Computed values

| Compound | Space group | System | Theory | Remark | Result | experiment |
|---|---|---|---|---|---|---|
| junction between In0.375Ga0.625N and In0.3125Al0.125Ga0.5625N on In0.375Ga0.625N(10−10) | - | - | HSE06 + spin-orbit coupling | - | conduction band lineup (In0.3125Al0.125Ga0.5625N measured from In0.375Ga0.625N) 0.236 eV; calculated energy gap of In0.375Ga0.625N 1.88 eV; calculated energy gap of In0.3125Al0.125Ga0.5625N 2.09 eV | - |
| monoclinic SrCa4O5 | C2/m | at 600 K | r2SCAN | - | median mean free path of heat carriers 14 nm; median group velocity vg of the heat carriers 3.9 km/s; median τph (heat carriers) 3.3 ps | - |
| 6H-A phase of Ba3NiSb2O9 | - | - | r2SCAN+U | - | 1D u_rms(Ba) at 0 K 0.037 Å; 1D u_rms(Ni) at 0 K 0.040 Å; 1D u_rms(Sb) at 0 K 0.029 Å; 1D u_rms(O) at 0 K 0.061 Å | - |
| LaYAl2O6 | Imm2 | - | PBEsol | - | electron band mass 0.78 m_0 | - |
| monoclinic K2LaBiTe4 | P2/m | - | r2SCAN shifted to the HSE06 gap + spin-orbit coupling | - | refractive index at 589 nm for light polarized nearly perpendicular to the ab plane 3.29; refractive index for 589 nm light polarised at an angle of 9° to the a-axis 4.08; refractive index along the b axis at 589 nm 4.52 | - |
| tetragonal BaY2MnS5 | I4/mcm | - | r2SCAN | - | net magnetic moment μ 0.0 μ_B/atom | - |
| PtTa on amorphous HfSiO4 | - | - | r2SCAN | a learned potential made the glass | vacuum work function of the separated metal slab 4.246 eV; unrelaxed Wad 1.557 J/m^2 | - |
| tetragonal CaRh2Sb2 | P4/nmm | - | r2SCAN | - | DOS at the Fermi level (SOC included) 0.52 per eV per atom | - |
| tetragonal V7Ir | I4/mmm | - | PBEsol | - | bulk modulus B0 229 GPa | - |
| orthorhombic samarium orthochromite | - | at 300 K | r2SCAN+U | - | phonon frequency below which 50% of the heat is carried for a grain size of 100 nm 78 cm⁻¹; phonon frequency below which 90% of the heat is carried for a grain size of 100 nm 297 cm⁻¹ | - |
| wurtzite indium monoantimonide | - | - | r2SCAN+rVV10 | - | formation energy -0.2 eV atom⁻¹ | InSb (ZnS type, F-43m): formation enthalpy -30.7 kJ/mol (298 K) |
| BaSrS2 | R-3m | - | r2SCAN+rVV10 and r2SCAN | - | wavenumber ν̃ of the most intense IR line 171 cm⁻¹; highest infrared intensity among the vibrational modes 950 km/mol; summed IR intensity ΣI_IR 1441 km/mol; largest ωLO among the polar modes 275 cm⁻¹ | - |
| rhombohedral HfNb3WC5 | R3m | - | r2SCAN+D3(BJ)-ATM+SOC | - | N(E) within ~0.4 eV of EF 0.314 states/eV per atom | - |
| tetragonal FePd2Au | P4/mmm | - | r2SCAN | - | shear modulus 66.4 GPa; E 177 GPa; Poisson ratio (ν) 0.33; crystal density 12.8 g/cm3; inverse volume compressibility 176 GPa; A^U 0.74 | - |
| Zr2TiAu | P42/mmc | - | r2SCAN | - | partial DOS of Zr 4d states at EF per eV and Zr atom 0.76; partial DOS of Ti 3d states at EF per eV and Ti atom 1.11; partial DOS of Au 5d states at EF per eV and Au atom 0.12 | - |
| orthorhombic SrLu2S4 | Pnma | - | r2SCAN | - | V/N 23 A^3/atom | - |
| trigonal tricalcium diarsenide (Ca3As2) | P-3m1 | (0001) face, Ca termination above As, from the bulk band edges | r2SCAN+rVV10 | - | conduction band minimum below the vacuum level 1.5 eV | - |
| tetragonal Ni4Cu3Si | I4/mmm | - | r2SCAN | - | L* (CIELAB colour) 82; a* value 0.00; CIE 1976 b* coordinate 6; colour coordinate C* (CIELAB) 6 | - |
| monoclinic MnP2O8 | C2/c | at 600 K | r2SCAN+U | - | phonon frequency below which 50% of the heat is carried for a grain size of 100 nm 98 cm⁻¹; phonon frequency below which 90% of the heat is carried for a grain size of 100 nm 335 cm⁻¹ | - |
| Hf3SiO8 | I-42m | interstitial Si | r2SCAN with HSE06 band edges | - | ZPL for capture of a valence-band hole (initial charge state -1) 4.57 eV; Franck–Condon shift for hole capture at charge -1 1.22 eV; average phonon energy for hole capture in charge state -1 52 meV; lower bound on the electron–phonon coupling strength (Huang–Rhys S) for hole capture at defect charge -1 23.2; classical NMP hole-capture barrier (initial charge state -1) 2.31 eV; emission maximum assuming radiative hole capture by a center of charge -1 3.35 eV | - |
| V8N(100)/bcc W(100) interface | - | - | r2SCAN+rVV10 | - | work of separation (WoS) 6.30 J/m^2; minimum distance across the interface d_min 2.49 Å | - |
| orthorhombic Ni4Nb2O9 | Pbcn | neutral V_O, O-rich | r2SCAN | - | formation energy E_f 4.6 eV | - |
| hexagonal holmium trihydroxide | - | - | r2SCAN | - | oxygen electric field gradient (Vzz) 12.7 ×10²¹ V/m²; O quadrupolar asymmetry parameter ηQ 0.05; magnitude of the O quadrupole coupling constant 7.86 MHz; highest-frequency O NQR line 2.36 MHz; hydrogen electric field gradient (Vzz) 4.50 ×10²¹ V/m²; H quadrupolar asymmetry parameter ηQ 0.01 | - |
| cubic CaMgGe | F-43m | - | PBEsol+D3 | - | calculated min. direct gap 1.112 eV | - |